Calculated properties

## Cu4ZrTe4 in I-42m, No. 121
DFT (PBEsol) results
bulk modulus: 62 GPa

## MgSn3Ge4Te8 in R3m
r²SCAN+rVV10 results
volume: 28 Å³/atom